Calculated properties

## KCoO2 (I-42d), gap: HSE06, wavelength: 589, thickness: 500
an independent-particle absorption spectrum (r²SCAN+U, shifted to HSE06's gap) results
calculated height of the onset of absorption above the band gap: 0.01 eV
refractive index at 589 nm: 2.12
birefringence at 589 nm: 0.073

## orthorhombic BiLu<sub>4</sub>O<sub>4</sub>Br (Imma), gap: HSE06, wavelength: 589, thickness: 500
an independent-particle absorption spectrum (r²SCAN, shifted to HSE06's gap) results
calculated height of the onset of absorption above the band gap: 0.16 eV
refractive index at 589 nm: 3.31
birefringence at 589 nm: 1.355

## hexagonal CuNaSe (P6<sub>3</sub>/mmc), gap: HSE06, wavelength: 808, thickness: 500
an independent-particle absorption spectrum (r²SCAN, shifted to HSE06's gap) results
calculated height of the onset of absorption above the band gap: 0.00 eV
refractive index at 808 nm: 2.70
birefringence at 808 nm: 0.688

## orthorhombic CdBa<sub>2</sub>As<sub>2</sub> (Cmc2<sub>1</sub>), gap: HSE06, wavelength: 589, thickness: 500
an independent-particle absorption spectrum (r²SCAN+rVV10, shifted to HSE06's gap) results
calculated height of the onset of absorption above the band gap: 0.22 eV
refractive index at 589 nm: 3.73
birefringence at 589 nm: 0.258

## monoclinic CuLiO<sub>2</sub> (P2<sub>1</sub>/c), gap: HSE06, wavelength: 589, thickness: 500
an independent-particle absorption spectrum (r²SCAN+rVV10, shifted to HSE06's gap) results
calculated height of the onset of absorption above the band gap: 0.14 eV
refractive index at 589 nm: 3.58
birefringence at 589 nm: 0.892

## orthorhombic AsSeI (Pmn2<sub>1</sub>), gap: own, wavelength: 589, thickness: 500
r²SCAN results
calculated height of the onset of absorption above the band gap: 0.19 eV
calculated Kane energy of the transition across the least direct gap: 1.44 eV
spread of the onset of absorption between polarisations: 0.30 eV
absorption coefficient at 589 nm: 28.96 per μm
limiting solar efficiency of a film 500 nm thick: 27.7 %
refractive index at 589 nm: 4.53

## tetragonal Pd<sub>2</sub>K<sub>3</sub>CsH<sub>4</sub> (P4/mmm), gap: HSE06, wavelength: 589, thickness: 500
an independent-particle absorption spectrum (r²SCAN, shifted to HSE06's gap) results
calculated height of the onset of absorption above the band gap: 0.42 eV
spread of the onset of absorption between polarisations: 0.90 eV
absorption coefficient at 589 nm: 18.41 per μm
limiting solar efficiency of a film 500 nm thick: 21.4 %
refractive index at 589 nm: 2.70
birefringence at 589 nm: 0.964

## orthorhombic BiAuK<sub>2</sub> (Cmcm), gap: HSE06, wavelength: 589, thickness: 500
an independent-particle absorption spectrum (r²SCAN+rVV10, shifted to HSE06's gap) results
calculated height of the onset of absorption above the band gap: 0.35 eV
spread of the onset of absorption between polarisations: 0.34 eV
absorption coefficient at 589 nm: 10.54 per μm
limiting solar efficiency of a film 500 nm thick: 21.9 %
refractive index at 589 nm: 4.57
birefringence at 589 nm: 2.431

## NaSr4B3N6 (Im-3m), gap: HSE06, wavelength: 589, thickness: 500
an independent-particle absorption spectrum (r²SCAN, shifted to HSE06's gap) results
calculated height of the onset of absorption above the band gap: 1.38 eV
spread of the onset of absorption between polarisations: 0.00 eV
absorption coefficient at 589 nm: 0.00 per μm
limiting solar efficiency of a film 500 nm thick: 0.0 %
refractive index at 589 nm: 2.01
birefringence at 589 nm: 0.000

## orthorhombic TiNBr (Pca2<sub>1</sub>), gap: HSE06, wavelength: 589, thickness: 500
an independent-particle absorption spectrum (r²SCAN+rVV10, shifted to HSE06's gap) results
calculated height of the onset of absorption above the band gap: 0.24 eV
spread of the onset of absorption between polarisations: 0.25 eV
absorption coefficient at 589 nm: 0.00 per μm
limiting solar efficiency of a film 500 nm thick: 4.2 %
refractive index at 589 nm: 2.37
birefringence at 589 nm: 0.172

## hexagonal NbKSe<sub>2</sub> (P6<sub>3</sub>/mmc), gap: HSE06, wavelength: 589, thickness: 500
an independent-particle absorption spectrum (r²SCAN+rVV10, shifted to HSE06's gap) results
calculated height of the onset of absorption above the band gap: 0.20 eV
spread of the onset of absorption between polarisations: 0.42 eV
absorption coefficient at 589 nm: 29.84 per μm
limiting solar efficiency of a film 500 nm thick: 27.0 %
refractive index at 589 nm: 3.74
birefringence at 589 nm: 1.622

## orthorhombic CaSrSi (Pnma), gap: HSE06, wavelength: 589, thickness: 500
an independent-particle absorption spectrum (r²SCAN, shifted to HSE06's gap) results
calculated height of the onset of absorption above the band gap: 0.04 eV
spread of the onset of absorption between polarisations: 0.73 eV
absorption coefficient at 589 nm: 50.38 per μm
limiting solar efficiency of a film 500 nm thick: 26.7 %
refractive index at 589 nm: 4.29
birefringence at 589 nm: 0.889

## monoclinic SbSeI (C2/m), gap: own, wavelength: 589, thickness: 500
r²SCAN+D4 results
calculated height of the onset of absorption above the band gap: 0.29 eV
calculated Kane energy of the transition across the least direct gap: 0.00 eV
spread of the onset of absorption between polarisations: 0.23 eV
absorption coefficient at 589 nm: 15.12 per μm
limiting solar efficiency of a film 500 nm thick: 22.9 %
refractive index at 589 nm: 4.43

## tetragonal ZnC<sub>4</sub>O<sub>4</sub> (I-4), gap: HSE06, wavelength: 589, thickness: 500
an independent-particle absorption spectrum (r²SCAN, shifted to HSE06's gap) results
calculated height of the onset of absorption above the band gap: 0.33 eV
refractive index at 589 nm: 1.93
birefringence at 589 nm: 0.618

## cubic NbIrBa<sub>2</sub>O<sub>6</sub> (Fm-3m), gap: HSE06, wavelength: 589, thickness: 500
an independent-particle absorption spectrum (r²SCAN+rVV10, shifted to HSE06's gap) results
calculated height of the onset of absorption above the band gap: 0.69 eV
spread of the onset of absorption between polarisations: 0.00 eV
absorption coefficient at 589 nm: 0.00 per μm
limiting solar efficiency of a film 500 nm thick: 1.1 %
refractive index at 589 nm: 2.56
birefringence at 589 nm: 0.000

## KNaPdTe2 (Cmc21), gap: own, wavelength: 2000, thickness: 500
r²SCAN results
calculated height of the onset of absorption above the band gap: 0.44 eV
calculated Kane energy of the transition across the least direct gap: 0.76 eV
spread of the onset of absorption between polarisations: 0.11 eV
absorption coefficient at 2000 nm: 0.00 per μm
limiting solar efficiency of a film 500 nm thick: 19.7 %

## rhombohedral TlNa<sub>3</sub>F<sub>6</sub> (R3), gap: HSE06, wavelength: 589, thickness: 500
an independent-particle absorption spectrum (r²SCAN, shifted to HSE06's gap) results
calculated height of the onset of absorption above the band gap: 0.40 eV
spread of the onset of absorption between polarisations: 0.07 eV

## trigonal Be<sub>2</sub>PoTe (P3m1), gap: HSE06, wavelength: 589, thickness: 500
an independent-particle absorption spectrum (r²SCAN+rVV10, shifted to HSE06's gap) results
calculated height of the onset of absorption above the band gap: 0.52 eV
spread of the onset of absorption between polarisations: 0.45 eV
absorption coefficient at 589 nm: 0.00 per μm
limiting solar efficiency of a film 500 nm thick: 4.3 %
refractive index at 589 nm: 2.92
birefringence at 589 nm: 0.040

## beta-Ca<sub>3</sub>N<sub>2</sub>, gap: G0W0, wavelength: 589, thickness: 500
an independent-particle absorption spectrum (r²SCAN, shifted to G0W0's gap) results
calculated height of the onset of absorption above the band gap: 0.10 eV
refractive index at 589 nm: 2.71
birefringence at 589 nm: 0.509

## Li3Al2Nb3O12 (R3), gap: HSE06, wavelength: 589, thickness: 500
an independent-particle absorption spectrum (r²SCAN, shifted to HSE06's gap) results
calculated height of the onset of absorption above the band gap: 0.09 eV
refractive index at 589 nm: 2.16
birefringence at 589 nm: 0.009

## anatase (TiO<sub>2</sub>)
an independent-particle absorption spectrum (r²SCAN, shifted to G0W0's gap) results
calculated height of the onset of absorption above the band gap: 0.34 eV

## monoclinic ZrLu<sub>2</sub>O<sub>3</sub>F<sub>4</sub> (C2), gap: HSE06, wavelength: 589, thickness: 500
an independent-particle absorption spectrum (r²SCAN, shifted to HSE06's gap) results
calculated height of the onset of absorption above the band gap: 0.14 eV
spread of the onset of absorption between polarisations: 0.30 eV
absorption coefficient at 589 nm: 0.00 per μm
limiting solar efficiency of a film 500 nm thick: 0.0 %
refractive index at 589 nm: 1.85
birefringence at 589 nm: 0.062

## monoclinic ScOF (P21/c), gap: HSE06, wavelength: 589, thickness: 500
an independent-particle absorption spectrum (r²SCAN, shifted to HSE06's gap) results
calculated height of the onset of absorption above the band gap: 0.14 eV
spread of the onset of absorption between polarisations: 0.51 eV
absorption coefficient at 589 nm: 0.00 per μm
limiting solar efficiency of a film 500 nm thick: 0.0 %
refractive index at 589 nm: 1.84
birefringence at 589 nm: 0.114

## Ba3InSb3 (C2/m), gap: own, wavelength: 589, thickness: 500
r²SCAN results
calculated height of the onset of absorption above the band gap: 0.27 eV
calculated Kane energy of the transition across the least direct gap: 0.00 eV